Calculated properties

Formula & Symmetry & Theory & Result \\
\hline
Mg3Ni3MnO8 & R-3m & HSE06 & sizes of the largest moments within atomic spheres (Mn) 2.68 μB; sizes of the largest moments within atomic spheres (Ni) 1.71 μB; sizes of the largest moments within atomic spheres (O) 0.12 μB \\
Mn15O20Br6 & Fm-3m & HSE06 & sizes of the largest moments within atomic spheres (Mn) 4.37 μB; sizes of the largest moments within atomic spheres (Br) 0.17 μB \\
Cu3Ni3S8 & R-3m, rhombohedral & HSE06 & sizes of the largest moments within atomic spheres (Ni) 0.87 μB; sizes of the largest moments within atomic spheres (Cu) 0.55 μB; sizes of the largest moments within atomic spheres (S) 0.12 μB \\
AgZrGe2O7 & C2, monoclinic & HSE06 & sizes of the largest moments within atomic spheres (Ag) 0.53 μB \\